monoclinic Na3 O6 Rb2 Re1 [C2/m] was studied in r²SCAN, where its E above hull equals 43 meV per atom, its crystal binding energy relative to isolated atoms equals 4.26 eV atom⁻¹, its volumetric mass density equals 4.93 g/cc and its heat of formation with spin-orbit effects included equals -1.809 eV atom⁻¹.

cubic Ge1 S4 Se4 V4 [F-43m] was studied in r²SCAN, where its E above hull equals 9 meV per atom, its crystal binding energy relative to isolated atoms equals 4.39 eV atom⁻¹ and its volumetric mass density equals 4.58 g/cc.

Tl5GaI6 [C2/m] was studied in r2SCAN+rVV10, where its E above hull equals 50 meV per atom, its crystal binding energy relative to isolated atoms equals 2.59 eV atom⁻¹, its volumetric mass density equals 6.30 g/cc and its heat of formation with spin-orbit effects included equals -0.557 eV atom⁻¹.

Within r²SCAN, orthorhombic Ag1 As1 Na2 [Cmcm] is found to have an E above hull of 0.0 meV per atom, a crystal binding energy relative to isolated atoms of 2.45 eV atom⁻¹ and a volumetric mass density of 4.18 g/cc.

monoclinic Cl6 H2 Po1 [C2/c] was studied in r2SCAN+rVV10, where its E above hull equals 7 meV per atom, its crystal binding energy relative to isolated atoms equals 2.45 eV atom⁻¹, its volumetric mass density equals 3.19 g/cc and its heat of formation with spin-orbit effects included equals -0.724 eV atom⁻¹.

Within r2SCAN+rVV10, CuI-V is found to have an E above hull of 27 meV per atom, a crystal binding energy relative to isolated atoms of 2.96 eV atom⁻¹, a volumetric mass density of 6.06 g/cc and a heat of formation with spin-orbit effects included of -0.153 eV atom⁻¹. In the lab, CuI (F-43m) shows a cohesive energy of 123 kcal/mol and a density of 5.63 g/cm³ (298 K). In the lab, CuI (marshite, F-43m) shows a formation enthalpy of -67.8 kJ/mol (298 K).

Within r2SCAN+rVV10, K3Ac2NpS6 [C2/m] is found to have an E above hull of 6 meV per atom, a crystal binding energy relative to isolated atoms of 4.92 eV atom⁻¹, a volumetric mass density of 4.70 g/cc and a heat of formation with spin-orbit effects included of -2.084 eV atom⁻¹.

hexagonal Ag1 P1 Sr1 [P63/mmc] was studied in r²SCAN, where its E above hull equals 0.0 meV per atom, its crystal binding energy relative to isolated atoms equals 3.57 eV atom⁻¹ and its volumetric mass density equals 5.37 g/cc.

monoclinic Cl6 K2 Mn1 Pb1 [C2/m] was studied in r2SCAN+U+rVV10, where its E above hull equals 42 meV per atom, its volumetric mass density equals 3.26 g/cc and its heat of formation with spin-orbit effects included equals -1.759 eV atom⁻¹.

Within r2SCAN+rVV10, monoclinic NH4Gd(C2O4)2·H2O [P2/c] is found to have an E above hull of 41 meV per atom, a crystal binding energy relative to isolated atoms of 5.19 eV atom⁻¹ and a volumetric mass density of 2.82 g/cc.

β-Cu2As2O7 was studied in r²SCAN, where its E above hull equals 12 meV per atom, its crystal binding energy relative to isolated atoms equals 4.14 eV atom⁻¹ and its volumetric mass density equals 4.76 g/cc. When Cu2As2O7 (monoclinic) is measured, the density is 4.67 g/cm³.

monoclinic Mn2 Na3 Se6 U1 [C2/m] was studied in r²SCAN, where its E above hull equals 0.0 meV per atom, its crystal binding energy relative to isolated atoms equals 3.82 eV atom⁻¹, its volumetric mass density equals 5.26 g/cc and its heat of formation with spin-orbit effects included equals -1.298 eV atom⁻¹.

Within r²SCAN, Na3Y3PdO8 [R-3m] is found to have an E above hull of 68 meV per atom, a crystal binding energy relative to isolated atoms of 5.37 eV atom⁻¹ and a volumetric mass density of 4.54 g/cc.

hexagonal Ba3 C3 Ir1 N3 [P63/m] was studied in r²SCAN, where its E above hull equals 0.0 meV per atom, its crystal binding energy relative to isolated atoms equals 5.83 eV atom⁻¹, its volumetric mass density equals 5.26 g/cc and its heat of formation with spin-orbit effects included equals -0.783 eV atom⁻¹.

Within r2SCAN+rVV10, WMo2Te4Se2 [P3m1] is found to have an E above hull of 66 meV per atom, a crystal binding energy relative to isolated atoms of 4.32 eV atom⁻¹, a volumetric mass density of 7.81 g/cc and a heat of formation with spin-orbit effects included of -0.329 eV atom⁻¹.

triclinic C13H7Cl3O3 [P-1] was studied in r2SCAN+rVV10, where its E above hull equals 272 meV per atom, its crystal binding energy relative to isolated atoms equals 5.19 eV atom⁻¹ and its volumetric mass density equals 1.78 g/cc.

C12H10HgSe2 [P21/c] was studied in r2SCAN+rVV10, where its E above hull equals 177 meV per atom, its crystal binding energy relative to isolated atoms equals 4.85 eV atom⁻¹, its volumetric mass density equals 2.98 g/cc and its heat of formation with spin-orbit effects included equals 0.028 eV atom⁻¹.

Within r2SCAN+U, KVP4O12 [C2/m] is found to have an E above hull of 0.0 meV per atom and a volumetric mass density of 2.53 g/cc.

Within r²SCAN, cubic O6 Pa1 Ra2 Ti1 [Fm-3m] is found to have an E above hull of 0.0 meV per atom, a crystal binding energy relative to isolated atoms of 6.50 eV atom⁻¹, a volumetric mass density of 8.78 g/cc and a heat of formation with spin-orbit effects included of -3.409 eV atom⁻¹.

rhombohedral Ge2 O3 [R-3] was studied in r2SCAN+rVV10, where its E above hull equals 105 meV per atom, its crystal binding energy relative to isolated atoms equals 4.94 eV atom⁻¹ and its volumetric mass density equals 4.86 g/cc.

Within r2SCAN+rVV10, C9H12Br2CuN4O3 [P-1] is found to have an E above hull of 213 meV per atom, a crystal binding energy relative to isolated atoms of 4.58 eV atom⁻¹ and a volumetric mass density of 2.32 g/cc.

Within r²SCAN, La4N2S [C2/m] is found to have an E above hull of 72 meV per atom, a crystal binding energy relative to isolated atoms of 5.55 eV atom⁻¹ and a volumetric mass density of 6.06 g/cc.

Within r2SCAN+U, Rb3FeO3 [C2/m] is found to have an E above hull of 0.0 meV per atom and a volumetric mass density of 4.23 g/cc.

monoclinic Mg2 O8 Ti3 [C2/m] was studied in r²SCAN, where its E above hull equals 62 meV per atom, its crystal binding energy relative to isolated atoms equals 6.29 eV atom⁻¹ and its volumetric mass density equals 3.77 g/cc.